With LDA+U, we obtain for 6H-BaFeO3 (P63/mmc) a density of states within about 0.4 eV of the Fermi level of 0.202 states/eV per atom, a spin polarisation near the Fermi level of 95.67 % and a largest spin moment on one atom of 4.159 μB.

With LDA, we obtain for a neutral H interstitial in Zr5Ge3 (Fmmm) (32-atom cell) a density of states within about 0.4 eV of the Fermi level of 0.879 states/eV per atom.

Calculations on a neutral v_Sn center (next to 6 S) in HfSnS2Te2 (P3m1) (36-atom host supercell) with rev-vdW-DF2 yield a density of states within about 0.4 eV of the Fermi level of 0.616 states/eV per atom.

Calculations on HgGeSe (P3m1) with rVV10 yield a density of states within about 0.4 eV of the Fermi level of 0.210 states/eV per atom.

Calculations on a Sc_Nb center (next to 3 In, 12 Mn and 1 Nb) in Nb3Mn7FeIn (P3m1) (sublattice concentration 1/9) with HISS (remark: doubtful: the cells may differ in a second way, such as a distortion that only some of them made, so their differences needn't come from the stated change) yield a density of states within about 0.4 eV of the Fermi level of 0.470 states/eV per atom.

With r2SCAN+rVV10, we obtain for Cr3WSb8 (P422) (-3.6% equibiaxial strain in (110), other strain components zero) a density of states within about 0.4 eV of the Fermi level of 0.472 states/eV per atom, a spin polarisation near the Fermi level of 27.52 %, a largest spin moment on one atom of 3.367 μB, an energy relative to the unstrained cell of 31.01 meV/atom and a mean in-plane stress, positive in tension of -5.460 GPa.

With HSE06, we obtain for a Zn_Au center in Nb3Au2 (I4/mmm) (sublattice concentration 1/10) a density of states within about 0.4 eV of the Fermi level of 0.467 states/eV per atom.

Calculations on a neutral Pt_Pd center (6-fold site) in Sr3PtPd8 (C2/m) (36-atom host supercell) with GGA-PBEsol yield a density of states within about 0.4 eV of the Fermi level of 0.638 states/eV per atom.

With LDA, we obtain for Ge substituting for As in Sc2AsO (R-3m) (1 in 7) a density of states within about 0.4 eV of the Fermi level of 0.402 states/eV per atom.

With GGA-PBEsol, we obtain for LaPdPtGe2 (C2) a density of states within about 0.4 eV of the Fermi level of 0.617 states/eV per atom.

With TM, we obtain for a neutral C_i center in TaRhP (P31m) (27-atom host supercell) (remark: doubtful: the average over energy may be far from the value at the Fermi level itself, and can even change the other way) a density of states within about 0.4 eV of the Fermi level of 0.446 states/eV per atom.

Calculations on a Zn_Pd center in PdCu5 (Cmmm) (doped with 16.7% zinc) with GGA-PBEsol yield a density of states within about 0.4 eV of the Fermi level of 0.309 states/eV per atom.